{"formula": "Sm2(CN2)3", "sg": "C2/m", "xc": "DFT-r2SCAN", "shear modulus of elasticity [GPa]": 40, "E [GPa]": 107}
{"formula": "monoclinic GeLa4Sn", "sg": "#11", "xc": "DFT-r2SCAN", "shear modulus of elasticity [GPa]": 21.4, "E [GPa]": 55.5, "Poisson's ratio σ": 0.30, "crystal density [g/cm^3]": 6.52, "incompressibility K [GPa]": 44.3, "A_U": 0.56}
{"formula": "Ba3LuB9O18", "sg": "P63/m", "xc": "DFT-r2SCAN", "shear modulus of elasticity [GPa]": 32.4, "E [GPa]": 82.2, "Poisson's ratio σ": 0.27, "crystal density [g/cm^3]": 4.30, "incompressibility K [GPa]": 50.5, "A_U": 1.9}
{"formula": "Ni3CuSi6", "sg": "R-3m", "xc": "DFT-r2SCAN", "shear modulus of elasticity [GPa]": 77.4, "E [GPa]": 200, "Poisson's ratio σ": 0.29, "crystal density [g/cm^3]": 5.17, "incompressibility K [GPa]": 158, "A_U": 0.49}
{"formula": "cubic Au3NaTe4Ti", "sg": "#215", "xc": "r2SCAN+rVV10", "shear modulus of elasticity [GPa]": 5, "E [GPa]": 15}
{"formula": "rhombohedral HgMgS2", "sg": "#160", "xc": "DFT-r2SCAN", "shear modulus of elasticity [GPa]": 17.3, "E [GPa]": 47.2, "Poisson's ratio σ": 0.37, "crystal density [g/cm^3]": 4.94, "incompressibility K [GPa]": 58.7, "A_U": 1.3}
{"formula": "antiperovskite NTi3Tl", "xc": "DFT-r2SCAN", "shear modulus of elasticity [GPa]": 72.4, "E [GPa]": 188, "Poisson's ratio σ": 0.30, "crystal density [g/cm^3]": 8.07, "incompressibility K [GPa]": 153, "A_U": 0.00}
{"formula": "CsPdH", "sg": "Cmcm", "xc": "r2SCAN+rVV10", "shear modulus of elasticity [GPa]": 6.5, "E [GPa]": 17.8, "Poisson's ratio σ": 0.36, "crystal density [g/cm^3]": 5.22, "incompressibility K [GPa]": 19.4, "A_U": 7.8}
{"formula": "monoclinic As2MgNi2", "sg": "#12", "xc": "DFT-r2SCAN", "shear modulus of elasticity [GPa]": 33.8, "E [GPa]": 91.8, "Poisson's ratio σ": 0.36, "crystal density [g/cm^3]": 6.30, "incompressibility K [GPa]": 109, "A_U": 1.6}
{"formula": "monoclinic N6Ti5Zr", "sg": "#12", "xc": "DFT-r2SCAN", "shear modulus of elasticity [GPa]": 182, "E [GPa]": 450, "Poisson's ratio σ": 0.24, "crystal density [g/cm^3]": 5.77, "incompressibility K [GPa]": 284, "A_U": 0.13}
{"formula": "rhombohedral Au4BaIn2Mg", "sg": "#166", "xc": "DFT-r2SCAN", "shear modulus of elasticity [GPa]": 19.3, "E [GPa]": 52.5, "Poisson's ratio σ": 0.36, "crystal density [g/cm^3]": 10.5, "incompressibility K [GPa]": 59.9, "A_U": 1.4}
{"formula": "orthorhombic Au2PdTi", "sg": "#59", "xc": "DFT-r2SCAN", "shear modulus of elasticity [GPa]": 60.3, "E [GPa]": 162, "Poisson's ratio σ": 0.34, "crystal density [g/cm^3]": 14.1, "incompressibility K [GPa]": 173, "A_U": 0.44}